1. C12H24CaCl2N6O7 in C2: r²SCAN+rVV10 shifted to the HSE06 gap direct-transition absorption onset at α = 1 × 10⁴ cm⁻¹ 5.85 eV, computed E_onset − Eg 0.05 eV, direct-transition absorption onset at α = 10 × 10⁴ cm⁻¹ 5.85 eV, direct optical absorption coefficient α at λ = 589 nm 0.00 per μm, ideal solar conversion efficiency of a 0.5 micron thick PV cell without phonon-assisted absorption 0.0 %